Calculated properties

DFT-PBEsol predicts that aluminum oxide (P2<sub>1</sub>/c) has a volume of the conventional unit cell (20 atoms) of 191.9 Å³ and a volume per atom of 9.594 Å³. MACE-MPA-0 (machine-learned potential) gives Ag<sub>5</sub>Cu (P4/mmm) a cell volume of 102.2 Å³ and a number of atoms in the cell of 6. SCAN gives ScMnSi (P-62m) a cell volume V (Z = 3) of 146.1 Å³ and a volume per atom of 16.23 Å³. DFT-r2SCAN gives Tl<sub>4</sub>PbTe<sub>3</sub> (I4/mcm) a unit cell volume of 1068 Å³ and a number of formula units Z of 4. WC gives niobium dioxide (C2/m) a conventional cell volume of 321.9 Å³, a number of formula units Z of 8 and a volume per atom of 13.41 Å³. DFT-HSE06 gives CeMnSi (P4/nmm) a unit cell volume (Z = 2) of 108.9 Å³. rigid-ion Morse (force field) predicts that BaAl<sub>2</sub>ZrO<sub>6</sub> (R32) has a unit cell volume (hexagonal axes, 30 atoms) of 327.7 Å³ and a volume per atom of 10.92 Å³. ωB97X predicts that CuHg<sub>2</sub>GaSe<sub>4</sub> (I-4) has a volume of the conventional unit cell (16 atoms) of 411.4 Å³. DFT-HSE06 predicts that PtAl3 (P63/mmc) has a cell volume (8 atoms) of 126.6 Å³. DFT-r2SCAN gives Pt(CN)<sub>2</sub> (Amm2) a unit cell volume of 180.0 Å³ and a number of atoms in the cell of 10. DFT-r2SCAN predicts that BaThN<sub>2</sub> (P6<sub>3</sub>/mmc) has a volume of the unit cell (8 atoms) of 157.2 Å³ and a volume per atom of 19.65 Å³. rSCAN predicts that Ba₂ScRuO₆ (Fm3̄m) (remark: not the ground state) has a unit-cell volume (40 atoms) of 539.0 Å³ and a volume per atom of 13.48 Å³.